DFT results

Task: estimate the DFT (r2SCAN) result for Y3Sb5O12 (I-43m).
Answer: net spin moment 0.00 Bohr magnetons per atom

Q: What does DFT (r2SCAN) give for Sc2Al (P6_3/mmc) (remark: the magnetic order is undecided)?
A: The maximum on-site magnetic moment is 0.32 μ_B, the magnetization is 0.14 T, the absolute DOS spin polarization at EF is 53 % and the energy of the lowest non-ferromagnetic order relative to the ferromagnetic state is 4 meV per magnetic atom.